Computed values

r²SCAN+rVV10 predicts that copper manganese gallium selenide (CuMnGaSe3) (space group I-42d) has a magnetic moment of 0.00 μB/formula unit.

r²SCAN+rVV10 gives AsTe (space group Fm-3m) a net moment per formula unit of 0.00 μB.

r²SCAN+rVV10 gives zinc chromium sulfide (Zn2CrS4) (space group Fd-3m) a magnetic moment per formula unit of 2.00 μB.

r2SCAN predicts that Ga2Si2O7 (space group C2/m) has a magnetic moment of 0.00 μB per formula unit.

LDA gives PtNi4In intermetallic (space group P-6m2) (remark: doubtful: the smearing may have much effect on the result) a total magnetic moment per formula unit of 0.00 μB.

r²SCAN+rVV10 predicts that Sn2Sb2Te4S (space group P-3m1) has a magnetic moment per formula unit of 0.00 μB.

r²SCAN+rVV10 gives Zr5SnTe2 (space group I4/mcm) a net moment per formula unit of 0.00 μB.

RPBE predicts that gadolinium arsenide (GdAs) (space group Fm-3m) has a total spin moment per formula unit of 7.0 μB.